When SnLa2BaO6 [R3] (uniaxial ε_[0001] = +3%, ε⊥ = 0) is calculated with PBEsol, the lowest optical-branch frequency at the BZ center (negative for an imaginary mode) is 68.00 cm⁻¹, the average electronic part of the relative permittivity is 4.364, the static refractive index n(0) averaged over directions is 2.089 and the linear birefringence (e-ray index minus o-ray index) is -0.069.

We ran PBEsol on Cs6OSe2 [P-3m1] and found that its bulk elastic modulus is 17 GPa.

When NiCaAs [I4_1md] is calculated with r²SCAN, the ε″ (interband, 0.5 eV) is 11, the ε″ (interband, 0.75 eV) is 12, the ε″ (interband, 1 eV) is 15, the ε″ (interband, 1.25 eV) is 16, the ε″ (interband, 1.5 eV) is 19 and the ε″ (interband, 2 eV) is 11.

When C at the O position (C_O) in hexagonal La2O3 is calculated with PBE0 (remark: the host may rearrange around C_O(+2)), the metastable charge-state transition level (2+/3+) referenced to the VBM is 2.95 eV and the metastable charge-state transition level (+/2+) referenced to the VBM is 3.40 eV.

We ran r²SCAN on Mo5Ti [Cmmm] (lattice fixed to that of VMo5) and found that its lowest optical-branch frequency at the BZ center (negative for an imaginary mode) is 198.7 cm⁻¹.

We ran r²SCAN+rVV10 on defect chalcopyrite Al2CdTe4 (600 K) and found that its cutoff frequency for 50% of the phonon heat transport in 100 nm grains is 33 cm⁻¹ and its cutoff frequency for 90% of the phonon heat transport in 100 nm grains is 79 cm⁻¹.

When InYCa [P3m1] is calculated with r²SCAN, the minimum Y–In interatomic distance is 3.10 Å, the minimum Ca–In interatomic distance is 3.11 Å and the minimum Ca–Y interatomic distance is 3.52 Å.

We ran HSE06+BSE on Sc2AgLiS4 [I-4] and found that its lowest direct exciton binding energy is 0.527 eV, its energy of the first bright exciton is 2.996 eV and its BSE refractive index at 589 nm is 2.573.

When HgLa2S4 [C2/m] is calculated with r²SCAN+rVV10, the calculated Eg is 2.4 eV.

We ran r²SCAN on Bi3Ti2Sb [Fmm2] and found that its principal EFG component Vzz at the Ti site is -3.12 ×10²¹ V/m², its electric field gradient asymmetry η at the titanium nucleus is 0.10, its magnitude of the Ti quadrupole coupling constant is 18.6 MHz, its highest nuclear quadrupole resonance frequency of titanium is 3.99 MHz, its principal EFG component Vzz at the Sb site is -18.6 ×10²¹ V/m² and its electric field gradient asymmetry η at the antimony nucleus is 0.68.

When AgSbOSe [P4/nmm] is calculated with r²SCAN, the minimum Sb–O interatomic distance is 2.28 Å, the nearest-neighbour Ag–Ag distance is 2.76 Å and the minimum Ag–Se interatomic distance is 2.78 Å.

We ran r²SCAN on SrB2S4 [Cccm] (600 K) and found that its κL,a is 9.2 W/(m K), its κph ∥ b is 2.0 W/(m K) and its c-axis phonon thermal conductivity kph is 1.9 W/(m K).

When V2Mn3Al [Cmmm] (+1.6% uniaxial strain along [100], other dimensions held) is calculated with r²SCAN (remark: doubtful), the lowest optical-branch frequency at the BZ center (negative for an imaginary mode) is 122.8 cm⁻¹.

When Li on Mg's site in orthorhombic MgGeN2 [Pna21] is calculated with HSE06 (remark: further charges may be stable), the charge-state transition level (−/0) referenced to the VBM is 0.81 eV and the charge-state transition level (−/0) under the CBM is 3.34 eV.

When Pm-3m KMgH3(110) on P63/mmc CaIn2P2(10-10) is calculated with r²SCAN+rVV10, the separation work is 0.490 J/m², the shortest nearest-neighbor distance across the interface is 1.89 Å and the interface dipole (ID) is -0.416 eV.

When a LaS (100)/Sc2C (0001) stack is calculated with r²SCAN+rVV10, the shortest nearest-neighbor distance across the interface is 2.74 Å and the V_CPD is -2.25 eV.

When a (302) slab of pyrite PtN2 is calculated with r²SCAN (remark: perhaps lowered by a distortion), the surface energy σ is 2.4 J/m².

When BaPdScS3 [Cmcm] is calculated with r²SCAN, the average atomic basin volume of barium from Bader analysis is 25.3 Å³, the average atomic basin volume of palladium from Bader analysis is 18.0 Å³, the average atomic basin volume of scandium from Bader analysis is 10.4 Å³ and the average atomic basin volume of sulfur from Bader analysis is 25.9 Å³.

We ran HSE06 on Hf migration by the interstitial mechanism in InP (zinc-blende, charge +2) and found that its E_mig for diffusion in three dimensions is 1.39 eV.

When In5P3Sb2 [Imm2] (+1.5% biaxial strain in the (001) plane) is calculated with PET-MAD-S 1.6 (machine-learned potential), the E(ε) − E(0) is 2.832 meV atom⁻¹ and the mean in-plane stress σ∥ (positive = tensile) is 1.014 GPa.

When V2O3F3 [P1] is calculated with r²SCAN+U, the elastic constant C45 is 1.9 GPa, the elastic constant C46 is -2.3 GPa and the elastic constant C56 is -17.8 GPa.

We ran r²SCAN on Hf6PtAl2 [P-62m] and found that its ħω_p is 3.82 eV, its √⟨v_F²⟩ is 4.07 ×10⁵ m/s, its product of electrical resistivity ρ and carrier mean free path λ is 14.7 ×10⁻¹⁶ Ω m², its min. plasma freq. is 1.79 eV, its largest principal plasma frequency is 6.12 eV and its ρλ along the most favorable axis is 6.13 ×10⁻¹⁶ Ω m².

We ran r²SCAN on Sc3ZrZn8 [P3m1] and found that its principal EFG component Vzz at the Zr site is 0.73 ×10²¹ V/m², its electric field gradient asymmetry η at the zirconium nucleus is 0.00, its magnitude of the Zr quadrupole coupling constant is 3.10 MHz and its highest nuclear quadrupole resonance frequency of zirconium is 0.931 MHz.

We ran r²SCAN + spin-orbit coupling on Cu2SrGeSe4 [I222] and found that its spin-orbit-induced spin splitting in the valence band is 7 meV, its linear-in-k valence-band spin-splitting parameter is 0.36 eV Å, its conduction-band spin splitting is 8 meV and its spin-splitting coefficient αCB is 0.39 eV Å.

When a (111) slab of Pd7Ni [Fm-3m] is calculated with RPBE, the adsorption energy of atomic hydrogen at the GGA-RPBE level is -0.42 eV, the ΔE_OH* (RPBE) is 0.48 eV and the RPBE adsorption energy of H relative to that of OH is -0.90 eV.

We ran r²SCAN+rVV10 on a Cu3VSe4 (110)/La2Hf2O7 (110) stack and found that its separation work is 0.692 J/m², its shortest nearest-neighbor distance across the interface is 1.88 Å and its interface dipole (ID) is 1.96 eV.

We ran HISS on a (110) slab of ZnNi2V [P4/mmm] (film thickness 3.6 Å) (remark: doubtful: it includes the strain energy of another functional's geometry) and found that its surface energy σ is 2.3 J/m².

We ran r²SCAN+rVV10 on Ba2LiGeH [P2_1/m] and found that its ΔEf is -0.6 eV per atom.

When BaNpTiO6 [P-31c] is calculated with r²SCAN+U, the magnetization M is 0.1 μB/atom.

We ran r²SCAN on a (10-11) slab of Fe2MgCu3O8 [R-3m] (a half layer of Cu termination above Fe) and found that its local moment on the copper atoms nearest the surface is 0.40 μB and its local moment on the iron atoms nearest the surface is 3.25 μB.

When C14H18Br2At2N2 [P-1] (under uniaxial strain of +1.5% in the [100] direction) is calculated with HSE06, the volume per atom is 15 Å^3/atom.

When SrMgP3O2N5 [P21/c] is calculated with r²SCAN, the G-modulus is 65.8 GPa, the Young's modulus of elasticity is 165 GPa, the lateral contraction ratio ν is 0.25, the crystallographic density Dx is 3.61 g cm⁻³, the B is 105 GPa and the A^U is 0.96.